First-principles data

* HfZrNi (Cm): r2SCAN meta-GGA optical dielectric constant (real part, 633 nm) -2.8, dielectric loss factor ε″ at 633 nm wavelength 25